Formula & Space group & Method & Result \\
\hline
CaAl$_{2}$Si$_{2}$ & #164 & PBE & unit cell volume 106.1 Å³; number of atoms in the cell 5 \\
ordered Rb$_{0.8}$K$_{0.2}$F & #87 & PBEsol & unit cell volume 428.1 Å³; number of atoms in the cell 20; volume per atom 21.40 Å³ \\
NbRhPb & #216 & HSE06 & volume of the conventional unit cell 240.0 Å³; number of atoms in the cell 12 \\
ZnS$_{3}$ & #43 & r²SCAN & conventional cell volume 668.5 Å³; number of atoms in the cell 32 \\
Cu$_{3}$VSe$_{4}$ (copper vanadium selenide) & #44 & PBEsol & volume of the unit cell 639.7 Å³; number of formula units Z 4; volume per atom 19.99 Å³ \\
pyrochlore Y$_{2}$Mn$_{2}$O$_{7}$ & - & r²SCAN & cell volume (Z = 8) 969.8 Å³ \\
InAlP$_{2}$ & #115 & PET-OMAD-S (machine-learned potential) & cell volume 182.3 Å³; number of formula units Z 2; volume per atom 22.79 Å³ \\
Ti2In & P-3m1 & r²SCAN & volume of the conventional unit cell 112.0 Å³; number of formula units Z 2 \\
In$_{4}$Al$_{2}$N$_{3}$As$_{3}$ & #156 & mBEEF & cell volume V (12 atoms) 236.4 Å³; volume per atom 19.70 Å³ \\
La$_{2}$Co$_{3}$Ni & #166 & MACE-MPA-0 (machine-learned potential) & unit-cell volume (hexagonal axes) 294.1 Å³; number of formula units Z 3 \\
ScTiN$_{2}$ & #59 & PET-OMat-S (machine-learned potential) & volume of the conventional unit cell 83.68 Å³; number of formula units Z 2; volume per atom 10.46 Å³ \\
In3AlAsSb3 & R3m & HSE06 & cell volume V (hexagonal axes, 24 atoms) 766.1 Å³ \\